First-principles data

NiRh4CuGa2 (P4/mmm) by DFT-r2SCAN => Ni 3d PDOS per atom integrated over occupied states 8.6, EF-referenced center of mass of the occupied Ni 3d partial DOS -2.43 eV, Rh 4d PDOS per atom integrated over occupied states 8.4, EF-referenced center of mass of the occupied Rh 4d partial DOS -2.54 eV, Cu 3d PDOS per atom integrated over occupied states 9.7, EF-referenced center of mass of the occupied Cu 3d partial DOS -2.41 eV
CuC10O2N2H8S2 (P-1) by r2SCAN+rVV10 => C 2p PDOS per atom integrated over occupied states 2.6, C 2p-band center vs. VBM (occupied states) -5.71 eV, O 2p PDOS per atom integrated over occupied states 4.6, O 2p-band center vs. VBM (occupied states) -4.23 eV, S 3p PDOS per atom integrated over occupied states 4.4, S 3p-band center vs. VBM (occupied states) -2.66 eV
Ti2AlGe3 (Amm2) by DFT-r2SCAN => Ge 4p PDOS per atom integrated over occupied states 2.9, EF-referenced center of mass of the occupied Ge 4p partial DOS -3.68 eV
Ti5Ga2As2 (Cmce) by DFT-r2SCAN => Ti 3d PDOS per atom integrated over occupied states 2.9, EF-referenced center of mass of the occupied Ti 3d partial DOS -1.65 eV, Ga 4s PDOS per atom integrated over occupied states 1.2, EF-referenced center of mass of the occupied Ga 4s partial DOS -6.88 eV, Ga 4p PDOS per atom integrated over occupied states 2.6, EF-referenced center of mass of the occupied Ga 4p partial DOS -2.55 eV
Ca3Cu2Zn2Bi4 (P-3m1) by r2SCAN+rVV10 => Bi 6p PDOS per atom integrated over occupied states 4.7, EF-referenced center of mass of the occupied Bi 6p partial DOS -2.99 eV
LiVTeO6 (P-31c) by DFT-r2SCAN => O 2p PDOS per atom integrated over occupied states 4.9, O 2p-band center vs. VBM (occupied states) -2.17 eV
K3ErV2O8 (P-3m1) by DFT-r2SCAN => O 2p PDOS per atom integrated over occupied states 4.9, O 2p-band center vs. VBM (occupied states) -1.69 eV
Zr2NiGa8 (P4/mmm) by DFT-r2SCAN => Zr 4d PDOS per atom integrated over occupied states 3.3, EF-referenced center of mass of the occupied Zr 4d partial DOS -3.03 eV, Ni 3d PDOS per atom integrated over occupied states 8.9, EF-referenced center of mass of the occupied Ni 3d partial DOS -2.91 eV, Ga 4s PDOS per atom integrated over occupied states 1.1, EF-referenced center of mass of the occupied Ga 4s partial DOS -7.08 eV
BaAc2ZnO5 (I4/mcm) by DFT-r2SCAN => Ba 5p PDOS per atom integrated over occupied states 5.9, Ba 5p-band center vs. VBM (occupied states) -11.38 eV, Zn 3d PDOS per atom integrated over occupied states 9.9, Zn 3d-band center vs. VBM (occupied states) -4.76 eV, Ac 6d PDOS per atom integrated over occupied states 1.1, Ac 6d-band center vs. VBM (occupied states) -2.19 eV
Sc4RuSb (P21/m) by DFT-r2SCAN => Sb 5p PDOS per atom integrated over occupied states 4.0, EF-referenced center of mass of the occupied Sb 5p partial DOS -3.54 eV
TlLuP2S6 (P21) by DFT-r2SCAN => Tl 6s PDOS per atom integrated over occupied states 2.0, Tl 6s-band center vs. VBM (occupied states) -3.71 eV, Tl 6p PDOS per atom integrated over occupied states 0.8, Lu 5d PDOS per atom integrated over occupied states 1.8, Lu 4f PDOS per atom integrated over occupied states 14, Lu 4f-band center vs. VBM (occupied states) -4.57 eV
L21 TmPd2Sn by DFT-r2SCAN => Sn 5p PDOS per atom integrated over occupied states 2.9, EF-referenced center of mass of the occupied Sn 5p partial DOS -3.23 eV
Ba4InI2Br (P2/m) by r2SCAN+rVV10 => Ba 5p PDOS per atom integrated over occupied states 6.0, EF-referenced center of mass of the occupied Ba 5p partial DOS -14.78 eV, In 5s PDOS per atom integrated over occupied states 1.6, EF-referenced center of mass of the occupied In 5s partial DOS -4.69 eV, In 5p PDOS per atom integrated over occupied states 3.7, EF-referenced center of mass of the occupied In 5p partial DOS -0.57 eV
Cu3NbTe3S (R3m) by r2SCAN+rVV10 => Te 5p PDOS per atom integrated over occupied states 4.4, Te 5p-band center vs. VBM (occupied states) -3.04 eV, S 3p PDOS per atom integrated over occupied states 4.6, S 3p-band center vs. VBM (occupied states) -4.19 eV
Ba2Sn3Sb6 (Pnma) by r2SCAN+rVV10 => Ba 5p PDOS per atom integrated over occupied states 6.0, Ba 5p-band center vs. VBM (occupied states) -13.93 eV, Sn 5s PDOS per atom integrated over occupied states 1.6, Sn 5s-band center vs. VBM (occupied states) -7.11 eV, Sn 5p PDOS per atom integrated over occupied states 2.4, Sn 5p-band center vs. VBM (occupied states) -3.31 eV
Li2AgYBr6 (C2) by r2SCAN+rVV10 => Ag 4d PDOS per atom integrated over occupied states 9.9, Ag 4d-band center vs. VBM (occupied states) -1.88 eV, Y 4d PDOS per atom integrated over occupied states 1.7, Br 4p PDOS per atom integrated over occupied states 5.5, Br 4p-band center vs. VBM (occupied states) -2.02 eV
MnTa2Te6 (C2/m) by r2SCAN+rVV10 => Te 5p PDOS per atom integrated over occupied states 4.3, EF-referenced center of mass of the occupied Te 5p partial DOS -2.98 eV
Ag2Pd(SO4)2 (P-1) by DFT-r2SCAN => Ag 4d PDOS per atom integrated over occupied states 9.9, Ag 4d-band center vs. VBM (occupied states) -1.10 eV, Pd 4d PDOS per atom integrated over occupied states 8.6, Pd 4d-band center vs. VBM (occupied states) -1.57 eV, S 3p PDOS per atom integrated over occupied states 1.2, S 3p-band center vs. VBM (occupied states) -7.45 eV
SrPd2InGa2 (P-3m1) by DFT-r2SCAN => Ga 4s PDOS per atom integrated over occupied states 1.3, EF-referenced center of mass of the occupied Ga 4s partial DOS -6.15 eV, Ga 4p PDOS per atom integrated over occupied states 2.3, EF-referenced center of mass of the occupied Ga 4p partial DOS -2.62 eV
CsLi2AcSb2 (P-3m1) by r2SCAN+rVV10 => Cs 5p PDOS per atom integrated over occupied states 6.0, Cs 5p-band center vs. VBM (occupied states) -9.41 eV, Ac 6d PDOS per atom integrated over occupied states 2.0, Ac 5f PDOS per atom integrated over occupied states 0.4, Ac 5f-band center vs. VBM (occupied states) -1.88 eV, Sb 5s PDOS per atom integrated over occupied states 1.6
La2IrGa8 (P4/mmm) by DFT-r2SCAN => Ga 4s PDOS per atom integrated over occupied states 1.1, EF-referenced center of mass of the occupied Ga 4s partial DOS -6.00 eV, Ga 4p PDOS per atom integrated over occupied states 1.9, EF-referenced center of mass of the occupied Ga 4p partial DOS -3.17 eV
Tl3Mn2PdCl9 (P-3m1) by r2SCAN+U+rVV10 => Tl 6s PDOS per atom integrated over occupied states 2.0, Tl 6s-band center vs. VBM (occupied states) -3.38 eV, Tl 6p PDOS per atom integrated over occupied states 0.7, Mn 3d PDOS per atom integrated over occupied states 5.2, Mn 3d-band center vs. VBM (occupied states) -2.90 eV, Pd 4d PDOS per atom integrated over occupied states 8.7
RuRhPt (Imm2) by DFT-r2SCAN => Ru 4d PDOS per atom integrated over occupied states 7.2, EF-referenced center of mass of the occupied Ru 4d partial DOS -3.11 eV, Rh 4d PDOS per atom integrated over occupied states 8.2, EF-referenced center of mass of the occupied Rh 4d partial DOS -3.20 eV, Pt 5d PDOS per atom integrated over occupied states 8.8, EF-referenced center of mass of the occupied Pt 5d partial DOS -4.22 eV
CaPd2Ga (P63/mmc) by DFT-r2SCAN => Pd 4d PDOS per atom integrated over occupied states 9.5, EF-referenced center of mass of the occupied Pd 4d partial DOS -3.17 eV, Ga 4s PDOS per atom integrated over occupied states 1.4, EF-referenced center of mass of the occupied Ga 4s partial DOS -6.60 eV, Ga 4p PDOS per atom integrated over occupied states 2.3, EF-referenced center of mass of the occupied Ga 4p partial DOS -3.02 eV
LaCu9Zn3 (C2/m) by DFT-r2SCAN => Zn 3d PDOS per atom integrated over occupied states 10, EF-referenced center of mass of the occupied Zn 3d partial DOS -7.69 eV
K2TlZn2F7 (I4/mmm) by DFT-r2SCAN => K 3p PDOS per atom integrated over occupied states 6.0, K 3p-band center vs. VBM (occupied states) -11.18 eV, Tl 6s PDOS per atom integrated over occupied states 1.9, Tl 6s-band center vs. VBM (occupied states) -1.84 eV, Tl 6p PDOS per atom integrated over occupied states 0.5, Tl 6p-band center vs. VBM (occupied states) -3.51 eV
Pt2As (C2/m) by DFT-r2SCAN => Pt 5d PDOS per atom integrated over occupied states 8.9, EF-referenced center of mass of the occupied Pt 5d partial DOS -3.56 eV, As 4s PDOS per atom integrated over occupied states 1.7, EF-referenced center of mass of the occupied As 4s partial DOS -11.96 eV, As 4p PDOS per atom integrated over occupied states 3.3, EF-referenced center of mass of the occupied As 4p partial DOS -5.05 eV
Zr2Rh2Sn (P4/mbm) by DFT-r2SCAN => Sn 5p PDOS per atom integrated over occupied states 2.8, EF-referenced center of mass of the occupied Sn 5p partial DOS -3.25 eV
RbHgF2 (Pm) by DFT-r2SCAN => Rb 4p PDOS per atom integrated over occupied states 6.0, Rb 4p-band center vs. VBM (occupied states) -8.71 eV, Hg 5d PDOS per atom integrated over occupied states 9.9, Hg 5d-band center vs. VBM (occupied states) -5.04 eV, F 2p PDOS per atom integrated over occupied states 5.8, F 2p-band center vs. VBM (occupied states) -2.25 eV
K2AcIO6 (Fm-3m) by DFT-r2SCAN => I 5p PDOS per atom integrated over occupied states 1.4, I 5p-band center vs. VBM (occupied states) -5.56 eV, O 2p PDOS per atom integrated over occupied states 4.9, O 2p-band center vs. VBM (occupied states) -1.84 eV
GaPSe2S2 (C2) by r2SCAN+rVV10 => S 3p PDOS per atom integrated over occupied states 4.5, S 3p-band center vs. VBM (occupied states) -2.83 eV
NaAcF4 (P4/mmm) by DFT-r2SCAN => Ac 6d PDOS per atom integrated over occupied states 0.8, Ac 6d-band center vs. VBM (occupied states) -1.68 eV, Ac 5f PDOS per atom integrated over occupied states 0.4, Ac 5f-band center vs. VBM (occupied states) -1.07 eV, F 2p PDOS per atom integrated over occupied states 5.6, F 2p-band center vs. VBM (occupied states) -0.98 eV